Computed values

Within PET-MAD-S 1.6 (machine-learned potential), Nb2Ru (#139) (remark: without LO-TO splitting) is found to have a highest zone-center phonon of 252 cm-1. Within DFT-r2SCAN, LuSe8V2Y (#82) (under biaxial strain of -0.75% in the (001) plane) (remark: without LO-TO splitting) is found to have a highest zone-center phonon of 353 cm-1.